Simulation summary

We ran r2SCAN+rVV10 on BiAs (R-3m, rhombohedral) and found that its modulus of elasticity in shear is 22 GPa and its E is 55 GPa.

We ran r2SCAN meta-GGA on the Ga2LaN3 (110) surface (Cmc2_1, orthorhombic) and found that its VBM depth below vacuum is 3.43 eV.

We ran HSE06+SOC on In2ZnTe2S2 (P1, triclinic) and found that its undoped Seebeck coefficient at 900 K is -508 uV/K.

When Y2Pd3GaSn4 (P-4m2) is calculated with r2SCAN meta-GGA, the mean net atomic charge of Y from Bader analysis is 1.74 e, the mean net atomic charge of Pd from Bader analysis is -1.04 e, the mean net atomic charge of Ga from Bader analysis is 0.01 e and the mean net atomic charge of Sn from Bader analysis is -0.09 e.

When P4O6S4 (I-4c2) is calculated with r2SCAN+rVV10, the electron mass m* in the basal (ab) plane is 0.89 mₑ and the electron effective mass along the c axis is 1.3 mₑ.

When the (105) surface of CaMn2Ge2 (I4/mmm) is calculated with r2SCAN meta-GGA, the surface energy per unit area is 1.12 J/m2.

We ran r2SCAN meta-GGA on Y3Zn3Si (Imm2) and found that its magnetization is 0.064 T and its spin polarization at the Fermi level is 7 %.

We ran PET-OMat-S (machine-learned potential) on Ru2LaSb2 (I4/mmm, tetragonal) (remark: without LO-TO splitting) and found that its highest phonon wavenumber at q = 0 (without LO–TO splitting) is 241 cm-1.

When a Pr_Lu center in M'-TaLuO4 (P2/c, monoclinic) (growth conditions giving the lowest defect formation energy) is calculated with r2SCAN with HSE06 band edges, the defect formation energy at the valence band maximum (q = 0) is 0.27 eV.

We ran r2SCAN+U on Mo2LiO6 (P-1, triclinic) and found that its B_0 is 110 GPa.

We ran r2SCAN+SOC on electrons in AgGe2BO6 (C2/c, monoclinic) and found that its peak relaxation-time-normalized power factor at 300 K is 2.6 ×10¹⁰ W/(m K² s), its peak relaxation-time-normalized power factor at 600 K is 7.3 ×10¹⁰ W/(m K² s) and its peak relaxation-time-normalized power factor at 900 K is 13 ×10¹⁰ W/(m K² s).

When TiP2 (Pnma, orthorhombic) is calculated with r2SCAN+DMFT at 600 K with a fixed double counting, paramagnetic, the DMFT gap in the paramagnetic phase is 0.0 eV, the mass enhancement m*/m from DFT+DMFT is 1.10, the DMFT electronic specific heat coefficient per formula unit is 1.2 mJ/(mol K²), the largest instantaneous local magnetic moment along one axis from DMFT is 1.57 μB and the maximum single-axis long-lived local moment of the paramagnetic phase from DMFT is 0.00 μB.